Simulation summary

Calculations on LuAgSn (P63mc) with MACE-MPA-0 (machine-learned potential) yield a cell volume V (6 atoms) of 138.1 Å³. Calculations on orthorhombic Pb5ZrTi4O15 (Cmm2) with r²SCAN+rVV10 yield a cell volume V (50 atoms) of 652.5 Å³.